First-principles data

CoNiRh<sub>2</sub> (space group I-4m2, No. 119) by DFT (r2SCAN) => formation energy relative to the convex hull 39 meV per atom, atomization energy per atom 5.04 eV per atom, DOS at the Fermi level 0.81 per eV per atom, Sommerfeld constant without mass enhancement 7.64 mJ/(mol K²), D<sub>calc</sub> 10.64 g cm⁻³
CrMnFe<sub>6</sub> (space group R-3m, No. 166) by DFT (r2SCAN) => formation energy relative to the convex hull 97 meV per atom, atomization energy per atom 4.24 eV per atom, DOS at the Fermi level 0.78 per eV per atom, Sommerfeld constant without mass enhancement 14.72 mJ/(mol K²), D<sub>calc</sub> 7.58 g cm⁻³
Ag<sub>8</sub>Zn<sub>3</sub>In<sub>2</sub> (space group P2/m, No. 10) by DFT (r2SCAN) => formation energy relative to the convex hull 74 meV per atom, atomization energy per atom 2.45 eV per atom, DOS at the Fermi level 0.30 per eV per atom, Sommerfeld constant without mass enhancement 9.1 mJ/(mol K²), D<sub>calc</sub> 9.20 g cm⁻³
Mg<sub>12</sub>RuZn<sub>6</sub> (space group R-3, No. 148) by DFT (r2SCAN) => formation energy relative to the convex hull 45 meV per atom, atomization energy per atom 1.95 eV per atom, DOS at the Fermi level 0.29 per eV per atom, Sommerfeld constant without mass enhancement 12.9 mJ/(mol K²), D<sub>calc</sub> 3.67 g cm⁻³
YSc<sub>2</sub>PdO (space group P4/mmm, No. 123) by DFT (r2SCAN) => formation energy relative to the convex hull 113 meV per atom, atomization energy per atom 5.41 eV per atom, DOS at the Fermi level 0.97 per eV per atom, Sommerfeld constant without mass enhancement 11.45 mJ/(mol K²), D<sub>calc</sub> 5.63 g cm⁻³
ZrPd3Au4 (space group Immm) by DFT (r2SCAN) => formation energy relative to the convex hull 0.0 meV per atom, atomization energy per atom 4.41 eV per atom, DOS at the Fermi level 0.28 per eV per atom, Sommerfeld constant without mass enhancement 5.28 mJ/(mol K²), D<sub>calc</sub> 14.79 g cm⁻³, spin-orbit-corrected formation energy per atom -0.455 eV per atom
PdPt<sub>2</sub>Cu (space group P4/mmm, No. 123) by DFT (r2SCAN) => formation energy relative to the convex hull 28 meV per atom, atomization energy per atom 4.93 eV per atom, DOS at the Fermi level 1.39 per eV per atom, Sommerfeld constant without mass enhancement 13.16 mJ/(mol K²), D<sub>calc</sub> 16.29 g cm⁻³, spin-orbit-corrected formation energy per atom -0.090 eV per atom
CaNbRh<sub>2</sub> (space group P4/mmm, No. 123) by DFT (r2SCAN) => formation energy relative to the convex hull 0.0 meV per atom, atomization energy per atom 5.30 eV per atom, DOS at the Fermi level 0.80 per eV per atom, Sommerfeld constant without mass enhancement 7.56 mJ/(mol K²), D<sub>calc</sub> 7.65 g cm⁻³
Gd<sub>2</sub>ZnSb<sub>4</sub> (space group P-4m2, No. 115) by r²SCAN+rVV10 => formation energy relative to the convex hull 0.0 meV per atom, atomization energy per atom 3.86 eV per atom, DOS at the Fermi level 0.30 per eV per atom, Sommerfeld constant without mass enhancement 5.04 mJ/(mol K²), D<sub>calc</sub> 7.84 g cm⁻³, spin-orbit-corrected formation energy per atom -0.804 eV per atom
CaYZn2 (space group Fm-3m) by DFT (r2SCAN) => formation energy relative to the convex hull 29 meV per atom, atomization energy per atom 2.60 eV per atom, DOS at the Fermi level 0.59 per eV per atom, Sommerfeld constant without mass enhancement 5.56 mJ/(mol K²), D<sub>calc</sub> 4.66 g cm⁻³
Zr<sub>8</sub>C<sub>3</sub>N<sub>4</sub> (space group C2/m, No. 12) by DFT (r2SCAN) => formation energy relative to the convex hull 24 meV per atom, atomization energy per atom 7.33 eV per atom, DOS at the Fermi level 0.18 per eV per atom, Sommerfeld constant without mass enhancement 6.1 mJ/(mol K²), D<sub>calc</sub> 6.82 g cm⁻³
Ni<sub>2</sub>PdSn (space group Fm-3m, No. 225) by DFT (r2SCAN) => formation energy relative to the convex hull 87 meV per atom, atomization energy per atom 4.34 eV per atom, DOS at the Fermi level 0.55 per eV per atom, Sommerfeld constant without mass enhancement 5.24 mJ/(mol K²), D<sub>calc</sub> 10.35 g cm⁻³, spin-orbit-corrected formation energy per atom -0.175 eV per atom